First-principles data

crystal	space group	system	functional	remark	result
Ca2GaBr	P21/m	-	HSE06	-	theoretical minimum direct band gap 0.41 eV; bandgap calculated with spin–orbit coupling (SOC) 0.16 eV; theoretical lowest direct bandgap including spin-orbit interaction 0.41 eV
Ni-Ir-Zn compound NiIr2Zn	C2/m, no. 12	-	r2SCAN	-	magnetic moment on the nickel atom 0.78 μB; magnetic moment on the iridium atom 0.27 μB
Sr-Mg-In-Ga compound Sr2MgIn4Ga3	P-4m2, no. 115	-	r2SCAN	-	G-modulus 22.6 GPa; Young modulus 58.2 GPa; negative ratio of transverse to axial strain 0.29; ρ_calc 5.67 g/cm3; bulk modulus of elasticity 45.5 GPa; universal elastic anisotropy index 0.50
C15H13NO5	P1	-	r2SCAN+rVV10	-	electron band mass 21.00 m_0
SrCa3F8	Pm-3m	-	r2SCAN	-	electron band mass 0.59 m_0
silver magnesium gallium selenide AgMgGaSe3	Cm, no. 8	small hole polaron	r2SCAN+rVV10	no self-trapped carrier was found	energy gain upon self-trapping 0.00 eV
C20H16Cl2O4	P-1	-	r2SCAN+rVV10	-	minimum carbon–hydrogen bond distance d_min 1.08 angstrom; minimum carbon–oxygen bond distance d_min 1.22 angstrom; shortest C–C distance 1.35 angstrom; minimum carbon–chlorine bond distance d_min 1.75 angstrom
Sr2GdCu2GaO7	Ima2, no. 46	-	r2SCAN and HSE06	-	ω_LO,max 714 1/cm
potassium gold chloride KAuCl2	R-3m, no. 166	-	r2SCAN+rVV10	-	energy above hull (E_hull) 79 meV per atom; E_coh per atom 3.11 eV atom⁻¹; ρ_calc 4.90 g/cm3; formation energy E_f calculated with spin–orbit coupling (SOC) -1.249 eV atom⁻¹
Rh-Zn-Al compound Rh6ZnAl5	Cmmm, no. 65	-	r2SCAN	-	ρλ product along the least favorable axis 24.8 ×10⁻¹⁶ Ω m²
cobalt aluminum germanide CoAlGe	P4/nmm, no. 129	-	PET-OMat-S (machine-learned potential)	-	C44 55.11 GPa; Poisson's ratio (Hill) 0.281; speed of sound (longitudinal, polycrystalline) 5.742 km s⁻¹; shear sound speed (polycrystalline) 3.166 km s⁻¹; Debye characteristic temperature from elastic data 432.6 K
GdPS	Pnma, no. 62	at 600 K	r2SCAN	-	third-order anharmonic force in classically sampled thermal configurations as a percent of the harmonic force 23; percentage contribution of four-phonon processes to the scattering of heat-carrying phonons 8; wave-like tunneling share of κ_L in percent 7